Computed values

- CoRh (space group Pmma): DFT (PBEsol) unit cell volume (Z = 2) 48.44 Å³, volume per atom 12.11 Å³
- Mg₂Hf₃Ta₂N₈H₂ (space group R3̄m): r2SCAN meta-GGA unit cell volume (hexagonal axes) 535.5 Å³, number of atoms in the cell 51
- Ge₃Si₇ (space group R3m): DFT (PBE) unit cell volume (hexagonal axes) 642.6 Å³, number of formula units Z 3
- Al₄PAsSb₂ (space group Pmm2): r2SCAN meta-GGA unit cell volume 202.7 Å³, number of formula units Z 1
- Ca₃ReN₃ (space group P6₃/m): r2SCAN meta-GGA unit cell volume (Z = 2) 239.3 Å³
- silver gallium telluride (space group I4̄2d): DFT (PBEsol) unit cell volume (16 atoms) 476.1 Å³
- tetragonal CaTiO3 (space group I4/mcm): r2SCAN meta-GGA unit cell volume 223.6 Å³, number of formula units Z 4
- indium bismuthide (space group Immm): PET-OMat-S (machine-learned potential) unit cell volume 122.3 Å³, number of formula units Z 2
- VCu₄Al (space group F4̄3m): r2SCAN meta-GGA unit cell volume 308.9 Å³, number of formula units Z 4
- SrCuGe₃ (space group I4mm): OFR2 unit cell volume (Z = 2) 195.2 Å³, volume per atom 19.52 Å³
- CoGa (space group R3̄m): DFT (PBEsol) unit cell volume (hexagonal axes, Z = 3) 68.70 Å³
- Ba₂LaTaO₆ (space group Fm3̄m): DFT (PBE) unit cell volume (40 atoms) 672.1 Å³
- Sr₂La₂CoW₂O₁₂ (space group R3̄m): r²SCAN+U unit cell volume (hexagonal axes) 724.5 Å³, number of atoms in the cell 57, volume per atom 12.71 Å³
- TiSiC₂ (space group P6̄m2): DFT-LDA unit cell volume (4 atoms) 43.78 Å³
- Ta₂HfSi₆ (space group C222): DFT (PBEsol) unit cell volume (Z = 2) 265.5 Å³
- Zr₃ScS₄ (space group Pm3̄m): optPBE-vdW unit cell volume 144.9 Å³, number of formula units Z 1, volume per atom 18.11 Å³
- Cu₂BeGe₂Si₃As₈ (space group P4̄): HSE06 hybrid DFT unit cell volume (Z = 1) 330.9 Å³
- Mo₃Se₄ (space group R3̄m): r²SCAN+rVV10 (remark: not the ground state) unit cell volume (hexagonal axes, Z = 3) 444.9 Å³
- TiCuAl (space group P6̄m2): r2SCAN meta-GGA unit cell volume 43.94 Å³, number of formula units Z 1
- ZrAuGe₂ (space group I4/mmm): r2SCAN meta-GGA unit cell volume (Z = 4) 289.9 Å³
- MgCd2Ir9 (space group Imm2): r2SCAN meta-GGA unit cell volume (Z = 2) 357.7 Å³, volume per atom 14.90 Å³
- alpha-SnO (space group P4/nmm): r²SCAN+rVV10 unit cell volume (4 atoms) 68.53 Å³
- Hg₅PbS₃Se₃ (space group P3m1): DFT (PBEsol) unit cell volume 342.0 Å³, number of atoms in the cell 12
- C₁₈H₁₂IN₃O₃ (space group P1̄): HSE06+D3 unit cell volume 798.3 Å³, number of formula units Z 2, volume per atom 10.79 Å³
- KMgScSe₃ (space group R3m): r²SCAN+rVV10 unit cell volume (hexagonal axes) 465.7 Å³, number of formula units Z 3
- zinc metavanadate (space group R3): r²SCAN+rVV10 unit cell volume (hexagonal axes, 27 atoms) 287.8 Å³
- Ca₂BiSb (space group R3m): r2SCAN meta-GGA unit cell volume (hexagonal axes, Z = 3) 408.4 Å³
- rock-salt tin telluride (space group Fm3̄m): PW91 unit cell volume (Z = 4) 267.0 Å³, volume per atom 33.38 Å³
- YbGa (space group Pm3̄m): DFT (PBE) unit cell volume (Z = 1) 46.56 Å³
- hexagonal close-packed ruthenium: SevenNet-0 (machine-learned potential) unit cell volume (2 atoms) 27.90 Å³
- CdHgZn₂Te₂Se₂ (space group P2): PBE0 unit cell volume 231.2 Å³, number of formula units Z 1, volume per atom 28.90 Å³
- Na2S2O6 (space group P321): r2SCAN meta-GGA unit cell volume (30 atoms) 416.4 Å³, volume per atom 13.88 Å³